Calculated properties

WMoSeTe3 (P3m1, No. 156)
functional: vdW-DF-cx
unit cell volume (12 atoms): 286.4 Å³